Calculated properties

Formula & Space group & Functional & Remark & Result \\
\hline
BaSrMgTeO6 & F-43m & r²SCAN & signs depend on the cell's orientation & d$_{14}$ (SHG) -0.40 pm/V \\
Ag$_2$BeGeS$_4$ & I$\bar{4}$ & r²SCAN & signs depend on the cell's orientation & d$_{14}$ (SHG) 21.1 pm/V; d$_{31}$ (SHG) 18.9 pm/V \\
SrC2O2N2 & R3c & r²SCAN & signs depend on the cell's orientation & d$_{22}$ (SHG) -3.28 pm/V; d$_{31}$ (SHG) 0.16 pm/V; d$_{33}$ (SHG) 0.14 pm/V \\
GaGeAsSe & P3m1 & r²SCAN & signs depend on the cell's orientation & d$_{33}$ (SHG) 23.5 pm/V; d$_{31}$ (SHG) 22.6 pm/V; d$_{22}$ (SHG) 17.1 pm/V \\
LiBeSb & P63mc & r²SCAN & signs depend on the cell's orientation & d$_{33}$ (SHG) -136 pm/V; d$_{31}$ (SHG) -23.8 pm/V \\
Sr3Ca3As4P2 & P-62m & r²SCAN & signs depend on the cell's orientation & d$_{11}$ (SHG) 4.52 pm/V \\
4H-SiC & - & r²SCAN & signs depend on the cell's orientation & d$_{33}$ (SHG) 8.91 pm/V; d$_{31}$ (SHG) -5.76 pm/V \\
PtSnO$_4$ & I4$_1$md & r²SCAN & signs depend on the cell's orientation & d$_{33}$ (SHG) 43.1 pm/V; d$_{31}$ (SHG) 27.8 pm/V \\
CuGaSiSe4 & I-4 & r²SCAN & signs depend on the cell's orientation & d$_{14}$ (SHG) 32.1 pm/V; d$_{31}$ (SHG) 31.2 pm/V \\
SrY$_4$Si$_3$O$_{13}$ & P6$_3$ & r²SCAN & signs depend on the cell's orientation & d$_{31}$ (SHG) 0.13 pm/V; d$_{33}$ (SHG) -0.11 pm/V \\
Sr$_2$Bi$_2$O$_5$ & Ima2 & r²SCAN & signs depend on the cell's orientation & d$_{31}$ (SHG) -4.01 pm/V; d$_{32}$ (SHG) -1.52 pm/V; d$_{33}$ (SHG) 0.37 pm/V \\
GaAlTeO6 & P42nm & r²SCAN & signs depend on the cell's orientation & d$_{33}$ (SHG) -0.58 pm/V; d$_{31}$ (SHG) 0.34 pm/V \\
Sr2ZnAsP & Cmc21 & r²SCAN & signs depend on the cell's orientation & d$_{33}$ (SHG) -22.8 pm/V; d$_{32}$ (SHG) 8.72 pm/V; d$_{31}$ (SHG) -3.66 pm/V \\